First-principles data

LiCe2In3 (P63/mmc) was studied in DFT (r2SCAN), where its cell volume per atom equals 25.3 A^3/atom. Within hybrid DFT (HSE06), CuHg2GaS4 (I-4) is found to have a cell volume per atom of 22.1 A^3/atom. Within r2SCAN+U, Sr3La2Co4FeO15 (P1) is found to have a cell volume per atom of 11.4 A^3/atom. Within PET-MAD-S 1.6 (machine-learned potential), MgGa2PbN4 (Pmm2) is found to have a cell volume per atom of 13.3 A^3/atom.